Formula  Space group  System  Theory  Remark  Result
Sc3PtC  Pm-3m  -  r2SCAN  -  energy above hull 85 meV/atom; cohesive energy 5.88 eV/atom; states at Fermi level 0.81 per eV per atom; unenhanced Sommerfeld coefficient 9.50 mJ/(mol K²); density 6.54 g/cm³; formation energy with spin-orbit coupling -0.809 eV/atom
Ti2CrIr2CuGa2  P-4m2  -  PBEsol+DMFT  -  electronic heat capacity coefficient γ 43.168 mJ/(mol K²)
Y6Rh2Bi  Immm  -  r2SCAN  -  energy above hull 66 meV/atom; cohesive energy 4.86 eV/atom; states at Fermi level 0.72 per eV per atom; unenhanced Sommerfeld coefficient 15.21 mJ/(mol K²); density 6.49 g/cm³; formation energy with spin-orbit coupling -0.641 eV/atom
BaAu  Pnma  -  r2SCAN  -  vibrational entropy (50 K) 30.4 J/(mol K); vibrational entropy (100 K) 60.0 J/(mol K); vibrational entropy (200 K) 93.4 J/(mol K); vibrational entropy (298 K) 113.0 J/(mol K); vibrational entropy (600 K) 147.8 J/(mol K); vibrational entropy (1000 K) 173.2 J/(mol K)
Ru2GaB2  I4/mmm  -  r2SCAN  -  energy above hull 70 meV/atom; cohesive energy 5.87 eV/atom; states at Fermi level 0.38 per eV per atom; unenhanced Sommerfeld coefficient 4.50 mJ/(mol K²); density 9.04 g/cm³
La2Rh2Sn  C2/c  -  r2SCAN  -  energy above hull 6 meV/atom; cohesive energy 5.28 eV/atom; states at Fermi level 0.68 per eV per atom; unenhanced Sommerfeld coefficient 8.05 mJ/(mol K²); density 8.51 g/cm³; formation energy with spin-orbit coupling -0.880 eV/atom
KBaPS4  Pnma  -  r2SCAN+rVV10  -  isochoric heat capacity (50 K) 59.5 J/(mol K); isochoric heat capacity (100 K) 102.2 J/(mol K); isochoric heat capacity (200 K) 139.3 J/(mol K); isochoric heat capacity (298 K) 154.7 J/(mol K); isochoric heat capacity (600 K) 168.7 J/(mol K); isochoric heat capacity (1000 K) 172.2 J/(mol K)
amorphous Hf0.94Y0.06O1.97  -  -  r2SCAN+rVV10  a learned potential made the glass  vibrational entropy at 300 K 2.47 k_B per atom; zero-point energy 67.1 meV/atom
Zr4VN4  I4/m  -  PBEsol+DMFT  -  electronic heat capacity coefficient γ 13.986 mJ/(mol K²)
CaY2Cu9  R-3m  -  r2SCAN  -  energy above hull 40 meV/atom; cohesive energy 3.93 eV/atom; states at Fermi level 0.57 per eV per atom; unenhanced Sommerfeld coefficient 16.2 mJ/(mol K²); density 6.98 g/cm³
NiPtAu2  P4mm  -  r2SCAN  -  energy above hull 69 meV/atom; cohesive energy 4.29 eV/atom; states at Fermi level 0.70 per eV per atom; unenhanced Sommerfeld coefficient 6.56 mJ/(mol K²); density 17.57 g/cm³; formation energy with spin-orbit coupling 0.000 eV/atom
Ag2GaSnSe4  I-4  -  r2SCAN+rVV10  -  energy above hull 103 meV/atom; cohesive energy 3.29 eV/atom; states at Fermi level 0.51 per eV per atom; unenhanced Sommerfeld coefficient 9.60 mJ/(mol K²); density 5.54 g/cm³; formation energy with spin-orbit coupling -0.329 eV/atom
VPd6In  P4/mmm  -  r2SCAN  -  energy above hull 0.0 meV/atom; cohesive energy 4.36 eV/atom; states at Fermi level 0.57 per eV per atom; unenhanced Sommerfeld coefficient 10.80 mJ/(mol K²); density 10.95 g/cm³
Sc3Au4Si2  C2/m  -  r2SCAN  -  energy above hull 82 meV/atom; cohesive energy 4.65 eV/atom; states at Fermi level 0.38 per eV per atom; unenhanced Sommerfeld coefficient 8.01 mJ/(mol K²); density 9.95 g/cm³; formation energy with spin-orbit coupling -0.781 eV/atom
PtNi2Si4(11-20) surface  R-3m  3.7 Å film  PBEsol+DMFT  -  electronic heat capacity coefficient γ 13.342 mJ/(mol K²)
La2Ir4InGe3  P-4m2  -  r2SCAN  -  energy above hull 27 meV/atom; cohesive energy 5.82 eV/atom; states at Fermi level 0.61 per eV per atom; unenhanced Sommerfeld coefficient 14.3 mJ/(mol K²); density 11.81 g/cm³; formation energy with spin-orbit coupling -0.773 eV/atom